Compound  Space group  Theory  Result
tetragonal SnTiO$_4$  I4$_1$md  rigid-ion Morse (force field)  unit cell volume 269.4 Å³; number of formula units Z 4; volume per atom 11.23 Å³
tetragonal ZrHfBa$_2$O$_6$  P4/mmm  SevenNet-l3i5+D3(BJ) (machine-learned potential)  unit cell volume 148.9 Å³; number of formula units Z 1; volume per atom 14.89 Å³
cubic Zn$_2$CuPd  Fm$\bar{3}$m  r²SCAN  unit cell volume (16 atoms) 212.9 Å³; volume per atom 13.30 Å³
langasite-type SnGa$_5$La$_3$O$_{14}$  -  HSE  unit cell volume (Z = 1) 306.7 Å³
hexagonal molybdenum diboride  P6$_3$/mmc  r²SCAN-L  unit cell volume 110.2 Å³; number of formula units Z 4; volume per atom 9.181 Å³
monoclinic AgBaI$_2$Br  C2  PBEsol+D3(BJ)  unit cell volume 703.4 Å³; number of formula units Z 4
HfZrSn2Se8  C2/m  GGA-PBE  unit cell volume 662.4 Å³; number of atoms in the cell 24
VB  P21/m  r²SCAN  unit cell volume 35.96 Å³; number of formula units Z 2
tetragonal Cu$_4$MgSc$_5$  P4/mmm  r²SCAN  unit cell volume 183.0 Å³; number of formula units Z 1; volume per atom 18.30 Å³
chalcopyrite copper gallium ditelluride  -  r²SCAN  unit cell volume 437.3 Å³; number of atoms in the cell 16; volume per atom 27.33 Å³
cubic AlPtSi  F$\bar{4}$3m  PET-OMAD-S (machine-learned potential)  unit cell volume (12 atoms) 194.7 Å³; volume per atom 16.22 Å³
tetragonal Al$_2$AgLiS$_4$  I$\bar{4}$2m  GGA-PBEsol  unit cell volume (Z = 2) 319.1 Å³
Nb2Pt2GaAl  P-4m2  HSE  unit cell volume (6 atoms) 109.0 Å³; volume per atom 18.16 Å³
Sc6AgAl2  P42/mnm  r²SCAN  unit cell volume (Z = 2) 388.8 Å³; volume per atom 21.60 Å³
monoclinic Ag$_3$CuRb$_2$Fr$_2$Te$_4$  Cm  HSE  unit cell volume (24 atoms) 874.6 Å³; volume per atom 36.44 Å³
monoclinic Be$_2$ZnSrF$_8$  C2/m  r²SCAN  unit cell volume 301.0 Å³; number of atoms in the cell 24